Compound & Symmetry & Method & Electrons per atom (filled shells, Sn 5s) & Band centre from the Fermi level (filled shells, Sn 5s) [eV] & Electrons per atom (filled shells, Sn 5p) & Band centre from the Fermi level (filled shells, Sn 5p) [eV] \\
\hline
Sn$_2$AlLa$_5$ & #140 & r2SCAN meta-GGA & 1.3 & -7.16 & 2.8 & -1.90 \\